{"formula": "WPdSi", "sg": "P6̄2m", "xc": "LDA", "volume of the conventional unit cell (9 atoms) [Å³]": 125.4, "volume per atom [Å³]": 13.93}
{"formula": "MnNi₃Ga", "sg": "Cmmm", "xc": "r2SCAN", "volume of the conventional unit cell [Å³]": 231.2, "number of formula units Z": 4}